Task: estimate the r²SCAN result for EuIrAgH₆ (F4̄3m, #216).
Answer: magnetisation 0.87 T

Q: What does r²SCAN give for W₈Mn (I4/mmm, #139)?
A: The magnetisation is 0.19 T and the spin polarisation at Fermi level is 32 %.